Calculated properties

LaNi2Si in R-3m, rhombohedral / r2SCAN meta-GGA / volume of the unit cell (hexagonal axes): 207.9 Å³ / number of formula units Z: 3
YBe2Si2 in I4/mmm, tetragonal / r2SCAN meta-GGA / unit cell volume: 147.7 Å³ / number of atoms in the cell: 10
Mg3Hf5B8 in P-6m2, hexagonal / r2SCAN meta-GGA / unit cell volume (16 atoms): 207.7 Å³
Ti3C2Al in P63/mmc / PET-OMAD-S (machine-learned potential) / volume of the conventional unit cell (12 atoms): 149.1 Å³
rock-salt magnesium sulphide in Fm-3m, cubic / r2SCAN meta-GGA / unit cell volume (8 atoms): 140.0 Å³
zirconium mononitride (ZrN) in P6_3/mmc, hexagonal / WC / conventional cell volume: 47.66 Å³ / number of atoms in the cell: 4
Cs3RbSe2 in Ibam, orthorhombic / r2SCAN meta-GGA / volume of the unit cell (24 atoms): 1162 Å³
lanthanum orthoniobate (LaNbO4) in Cmc2_1, orthorhombic / DFT-LDA / cell volume V: 318.7 Å³ / number of formula units Z: 4 / volume per atom: 13.28 Å³
WTaGeSi3 in P4mm, tetragonal / DFT (PBEsol) / volume of the unit cell: 85.55 Å³ / number of atoms in the cell: 6 / volume per atom: 14.26 Å³
bismuth diselenide (BiSe2) in C2/m, monoclinic / optB86b-vdW / unit cell volume (Z = 8): 662.6 Å³
Ga6AsN5 in P31m, trigonal / PET-MAD-S 1.6 (machine-learned potential) / unit cell volume: 154.4 Å³ / number of formula units Z: 1 / volume per atom: 12.87 Å³
MnRhAl2 in I4/mmm / r2SCAN meta-GGA / unit-cell volume: 109.0 Å³ / number of formula units Z: 2
GaAl4InP3Sb3 in Pm, monoclinic / TM (remark: doubtful: the cell isn't fully relaxed) / cell volume V (12 atoms): 299.5 Å³
Mg4Hf3ZrNi8 in I4/mmm, tetragonal / DFT (PBEsol) / unit cell volume: 467.4 Å³ / number of formula units Z: 2
SbGaSe2Te in R3m / DFT-LDA / unit cell volume (hexagonal axes, 30 atoms): 738.7 Å³
LiBa2CuP2 in P-6m2, hexagonal / r2SCAN meta-GGA / unit-cell volume (6 atoms): 145.9 Å³ / volume per atom: 24.32 Å³